[DFT (PBE)] CaLaON (P21/c): unit cell volume = 268.5 Å³, number of formula units Z = 4